{"compound": "Zr₃AgC", "space_group": "Cmcm", "method": "DFT (r2SCAN)", "remark": "metallic, and in good metals electrons carry most of the heat", "bulk-to-shear modulus ratio": 2.26, "longitudinal sound velocity [km s⁻¹]": 5.39, "sound velocity vT (shear mode) [km s⁻¹]": 2.85, "average sound velocity [km s⁻¹]": 3.18, "Debye characteristic temperature [K]": 359, "minimum lattice thermal conductivity [W/mK]": 0.89}
{"compound": "TaNbPd2B2", "space_group": "Amm2", "method": "DFT (r2SCAN)", "remark": "metallic, and in good metals electrons carry most of the heat", "bulk-to-shear modulus ratio": 2.01, "longitudinal sound velocity [km s⁻¹]": 6.05, "sound velocity vT (shear mode) [km s⁻¹]": 3.31, "average sound velocity [km s⁻¹]": 3.69, "Debye characteristic temperature [K]": 475, "minimum lattice thermal conductivity [W/mK]": 1.3}
{"compound": "WCrSi₄", "space_group": "P4/mmm", "method": "DFT (r2SCAN)", "remark": "metallic, and in good metals electrons carry most of the heat", "bulk-to-shear modulus ratio": 1.12, "longitudinal sound velocity [km s⁻¹]": 7.98, "sound velocity vT (shear mode) [km s⁻¹]": 5.10, "average sound velocity [km s⁻¹]": 5.60, "Debye characteristic temperature [K]": 717, "minimum lattice thermal conductivity [W/mK]": 1.9}
{"compound": "GdAuAl4Ge2", "space_group": "R-3m", "method": "DFT (r2SCAN)", "remark": "metallic, and in good metals electrons carry most of the heat", "bulk-to-shear modulus ratio": 1.69, "longitudinal sound velocity [km s⁻¹]": 5.06, "sound velocity vT (shear mode) [km s⁻¹]": 2.91, "average sound velocity [km s⁻¹]": 3.23, "Debye characteristic temperature [K]": 355, "minimum lattice thermal conductivity [W/mK]": 0.82}
{"compound": "C₂₆H₄₀P₂", "space_group": "P1̄", "method": "r²SCAN+rVV10", "bulk-to-shear modulus ratio": 2.17, "longitudinal sound velocity [km s⁻¹]": 3.84, "sound velocity vT (shear mode) [km s⁻¹]": 2.05, "average sound velocity [km s⁻¹]": 2.29, "Debye characteristic temperature [K]": 334, "minimum lattice thermal conductivity [W/mK]": 1.1}
{"compound": "Sb₁₀S₃", "space_group": "R3̄m", "method": "r²SCAN+rVV10", "remark": "metallic, and in good metals electrons carry most of the heat", "bulk-to-shear modulus ratio": 1.60, "longitudinal sound velocity [km s⁻¹]": 3.46, "sound velocity vT (shear mode) [km s⁻¹]": 2.02, "average sound velocity [km s⁻¹]": 2.24, "Debye characteristic temperature [K]": 219, "minimum lattice thermal conductivity [W/mK]": 0.45}
{"compound": "C14 PrMn2", "space_group": "P63/mmc", "method": "DFT (r2SCAN)", "remark": "metallic, and in good metals electrons carry most of the heat", "bulk-to-shear modulus ratio": 1.42, "longitudinal sound velocity [km s⁻¹]": 3.84, "sound velocity vT (shear mode) [km s⁻¹]": 2.32, "average sound velocity [km s⁻¹]": 2.56, "Debye characteristic temperature [K]": 273, "minimum lattice thermal conductivity [W/mK]": 0.60}
{"compound": "Ni5RhZn6", "space_group": "Cmmm", "method": "DFT (r2SCAN)", "remark": "metallic, and in good metals electrons carry most of the heat", "bulk-to-shear modulus ratio": 3.81, "longitudinal sound velocity [km s⁻¹]": 5.06, "sound velocity vT (shear mode) [km s⁻¹]": 2.23, "average sound velocity [km s⁻¹]": 2.52, "Debye characteristic temperature [K]": 328, "minimum lattice thermal conductivity [W/mK]": 1.0}